Formula  Space group  Functional  Remark  Result
amorphous Si0.6Ti0.4O1.22N0.52 on GaN  -  r²SCAN with hybrid band edges  a learned potential made the glass; this method failed a lab check: barrier for electrons  CBO (Si0.6Ti0.4O1.22N0.52 relative to GaN) 1.453 eV
F6LiNiSr  P-31c, trigonal  r²SCAN+U  -  average atomic basin volume of lithium from Bader analysis 2.9 Å³; average atomic basin volume of strontium from Bader analysis 17.5 Å³; average atomic basin volume of nickel from Bader analysis 7.0 Å³; average atomic basin volume of fluorine from Bader analysis 15.3 Å³